When InAlGa₂As₄ (Amm2, no. 38) is calculated with mBEEF, the unit cell volume is 387.4 Å³ and the number of atoms in the cell is 16.

When TaWO₅ (C2/c, no. 15) is calculated with DFT-r2SCAN, the unit cell volume (28 atoms) is 338.2 Å³ and the volume per atom is 12.08 Å³.